When SnRuSe (Pmn21) (element: Sn) is calculated with a learned potential, harmonic, on a structure that the potential relaxed and DFT didn't, the ω_upper/ω_lower of the lowest phonon gap (MLIP, 1 if none) is 1, the ZPE (MLIP) is 33.8 meV atom⁻¹, the harmonic lattice entropy at 298 K from ML force field phonons is 93.0 J/(mol K), the tin phonon band centre from a machine-learned interatomic potential is 144 cm-1 and the MLIP-predicted per-axis RMS thermal displacement of Sn atoms at 298 K is 0.070 angstrom. When CsRb3Br4 (Pm-3m) is calculated with PET-OMAD-S (machine-learned potential), the isotropically averaged linear thermal expansion coefficient (TEC) at room temperature is 40.52 10⁻⁶/K, the mean Gruneisen parameter ⟨γ⟩ (300 K) is 1.690, the heat capacity Cp at room temperature is 210.00 J/(mol K) and the S(298.15 K) is 448.48 J/(mol K). When Br3 I1 Na4 (Pm-3m) is calculated with DFT (LDA), the average high-frequency dielectric constant is 3.200, the isotropically averaged linear thermal expansion coefficient (TEC) at room temperature is 35.83 10⁻⁶/K, the mean Gruneisen parameter ⟨γ⟩ (300 K) is 1.737, the heat capacity Cp at room temperature is 204.80 J/(mol K), the S(298.15 K) is 347.68 J/(mol K) and the static refractive index n(0) averaged over directions is 1.789. When rock-salt HfN (Fm-3m) is calculated with PET-OMAD-S (machine-learned potential), the isotropically averaged linear thermal expansion coefficient (TEC) at room temperature is 5.401 10⁻⁶/K, the mean Gruneisen parameter ⟨γ⟩ (300 K) is 1.495, the heat capacity Cp at room temperature is 39.42 J/(mol K) and the S(298.15 K) is 44.58 J/(mol K). Experiment gives HfN (Fm-3m) a linear thermal expansion coefficient of 6.9 10⁻⁶/K (293 to 1373 K, porosity 3.1%), a heat capacity of 40.4 J/(mol K) and a standard entropy of 45.2 J/(mol K) (cubic, 298 K). We ran DFT-PBEsol on As1 O8 P1 Y2 (I-4m2) and found that its average high-frequency dielectric constant is 3.485, its isotropically averaged linear thermal expansion coefficient (TEC) at room temperature is 4.367 10⁻⁶/K, its linear thermal expansivity normal to the c-axis at room temperature is 3.848 10⁻⁶/K, its CTE ∥ c at room temperature is 5.407 10⁻⁶/K, its mean Gruneisen parameter ⟨γ⟩ (300 K) is 0.764 and its heat capacity Cp at room temperature is 212.4 J/(mol K). When K2 Pt1 Te2 (Immm) (element: Te) is calculated with a learned potential, harmonic, on a structure that the potential relaxed and DFT didn't, the ω_upper/ω_lower of the lowest phonon gap (MLIP, 1 if none) is 1, the ZPE (MLIP) is 20.3 meV atom⁻¹, the harmonic lattice entropy at 298 K from ML force field phonons is 220.5 J/(mol K), the tellurium phonon band centre from a machine-learned interatomic potential is 111 cm-1 and the MLIP-predicted per-axis RMS thermal displacement of Te atoms at 298 K is 0.119 angstrom. When Li1 P1 Zn1 (F-43m) is calculated with r²SCAN, harmonic, at constant volume, the lattice specific heat at 298 K in the harmonic approximation (r2SCAN) is 64.8 J/(mol K). When Be1 S2 Zn1 (R3m) is calculated with DFT-PBEsol, the lowest optical-branch frequency at the BZ center (negative for an imaginary mode) is 111.1 cm-1, the isotropically averaged linear thermal expansion coefficient (TEC) at room temperature is 6.894 10⁻⁶/K, the linear thermal expansivity normal to the c-axis at room temperature is 7.393 10⁻⁶/K, the CTE ∥ c at room temperature is 5.896 10⁻⁶/K, the mean Gruneisen parameter ⟨γ⟩ (300 K) is 0.863 and the heat capacity Cp at room temperature is 82.88 J/(mol K). When rock-salt KBr (Fm-3m) (at 1.5 GPa) is calculated with DFT-PBEsol, the isotropically averaged linear thermal expansion coefficient (TEC) at room temperature is 26.43 10⁻⁶/K, the mean Gruneisen parameter ⟨γ⟩ (300 K) is 1.442, the heat capacity Cp at room temperature is 50.44 J/(mol K) and the S(298.15 K) is 90.46 J/(mol K). In experiments on KBr (Fm-3m) at ambient pressure, the linear thermal expansion coefficient is 40 10⁻⁶/K (from volume expansion, one third of beta), the Grüneisen parameter is 1.43 (adiabatic decompression) and the heat capacity is 51.8 J/(mol K) (273 K). In experiments on KBr (NaCl type, Fm-3m) at ambient pressure, the standard entropy is 22.93 cal/(mol K) (298 K). When B1 O4 Sc1 Sr1 (Pnma) is calculated with r²SCAN, harmonic, at constant volume, the lattice specific heat at 298 K in the harmonic approximation (r2SCAN) is 121.8 J/(mol K). We ran PET-OMAD-S (machine-learned potential) on Hg3 Zr1 (Pm-3m) and found that its lowest optical-branch frequency at the BZ center (negative for an imaginary mode) is 58.37 cm-1, its isotropically averaged linear thermal expansion coefficient (TEC) at room temperature is 15.77 10⁻⁶/K, its mean Gruneisen parameter ⟨γ⟩ (300 K) is 2.452, its heat capacity Cp at room temperature is 101.64 J/(mol K) and its S(298.15 K) is 203.12 J/(mol K). We ran DFT-PBEsol on antiperovskite La3InN (Pm-3m) and found that its isotropically averaged linear thermal expansion coefficient (TEC) at room temperature is 8.307 10⁻⁶/K, its mean Gruneisen parameter ⟨γ⟩ (300 K) is 1.162, its heat capacity Cp at room temperature is 121.80 J/(mol K) and its S(298.15 K) is 207.40 J/(mol K). When P2 Ru2 Th1 (P-3m1) is calculated with PBEsol, quasi-harmonic to first order, at constant pressure, with the electrons' part, if any, the heat capacity at constant pressure at 300 K by PBEsol is 115.0 J/(mol K). When WMo2 (I4/mmm) is calculated with PET-OMAD-S (machine-learned potential), the S(298.15 K) is 91.23 J/(mol K). We ran PBEsol, harmonic on Ca2 F7 In1 (Aem2) and found that its top-to-bottom frequency ratio of the lowest-lying gap in the PBEsol phonon spectrum (1 when there is no gap) is 1, its zero-point vibrational energy calculated with PBEsol is 47.1 meV atom⁻¹, its vibrational contribution to the entropy at T = 298 K from DFT-PBEsol is 247 J/(mol K) and its constant-volume heat capacity at 298 K (PBEsol, harmonic approximation) is 217 J/(mol K). When C2 Ho1 Li1 N4 (C2/m) is calculated with a learned potential, harmonic, at constant volume, on a structure that the potential relaxed and DFT didn't, the lattice specific heat Cv at 298 K (harmonic phonons, ML potential) is 132.0 J/(mol K).